Calculated properties

Calculations on Ag2PdF5 [No. 15] with DFT-r2SCAN yield an electron mass (along b) of 2.6 m_e.

With DFT-r2SCAN, we obtain for Cs3IO5 [Cmcm] an electron mass (along a) of 0.61 m_e, an electron mass (along c) of 0.65 m_e and an electron mass (along b) of 0.73 m_e.